Formula & Space group & Functional & Result \\
\hline
Ba₈Ta₇O₂₄ (barium tantalum oxide) & P3m1 & r²SCAN & distance to the convex hull 46 meV atom⁻¹; cohesive energy per atom 6.81 eV atom⁻¹; density of states at the Fermi level 0.12 per eV per atom; unrenormalised electronic heat capacity coefficient 10.5 mJ/(mol K²); ρ 8.10 g/cm^3; SOC-corrected formation energy -3.216 eV atom⁻¹ \\
Bi₂FeInO₆ (bismuth iron indium oxide) & R3 & r2SCAN+U & 50 K vibrational entropy 26 J/(mol K); 100 K vibrational entropy 75 J/(mol K); 200 K vibrational entropy 170 J/(mol K); 298 K vibrational entropy 247 J/(mol K); 600 K vibrational entropy 404 J/(mol K); 1000 K vibrational entropy 527 J/(mol K) \\
intermetallic La₂RhZn₁₆ & R3m & r²SCAN & distance to the convex hull 9 meV atom⁻¹; cohesive energy per atom 2.27 eV atom⁻¹; density of states at the Fermi level 0.42 per eV per atom; unrenormalised electronic heat capacity coefficient 18.8 mJ/(mol K²); ρ 7.69 g/cm^3 \\
Sr3Si2P4 & C2/c & r2SCAN+rVV10 & constant-volume heat capacity at 50 K 51.3 J/(mol K); constant-volume heat capacity at 100 K 115.2 J/(mol K); constant-volume heat capacity at 200 K 177.3 J/(mol K); constant-volume heat capacity at 298 K 199.8 J/(mol K); constant-volume heat capacity at 600 K 217.8 J/(mol K); constant-volume heat capacity at 1000 K 222.3 J/(mol K) \\
TaTeSe & P3m1 & r2SCAN+rVV10 & distance to the convex hull 50 meV atom⁻¹; cohesive energy per atom 5.15 eV atom⁻¹; density of states at the Fermi level 0.63 per eV per atom; unrenormalised electronic heat capacity coefficient 4.44 mJ/(mol K²); ρ 8.72 g/cm^3; SOC-corrected formation energy -0.628 eV atom⁻¹ \\
intermetallic Pd₃Cu₂ & R-3m & PBEsol+DMFT & γ 14.670 mJ/(mol K²) \\
intermetallic Nb₂W₅ & R-3m & r²SCAN & distance to the convex hull 7 meV atom⁻¹; cohesive energy per atom 7.58 eV atom⁻¹; density of states at the Fermi level 0.41 per eV per atom; unrenormalised electronic heat capacity coefficient 6.72 mJ/(mol K²); ρ 15.97 g/cm^3; SOC-corrected formation energy -0.043 eV atom⁻¹ \\
intermetallic CaY₃Pt₄ & I4/mmm & r²SCAN & distance to the convex hull 51 meV atom⁻¹; cohesive energy per atom 5.86 eV atom⁻¹; density of states at the Fermi level 0.45 per eV per atom; unrenormalised electronic heat capacity coefficient 8.48 mJ/(mol K²); ρ 10.75 g/cm^3; SOC-corrected formation energy -1.165 eV atom⁻¹ \\